Calculations on Ba₂OHI (space group C2/m) with HSE06 yield a shortest interatomic distance of 2.530 Å.
With HSE06, we obtain for InCdAgSe₃ (space group Cm) a shortest interatomic distance of 2.551 Å.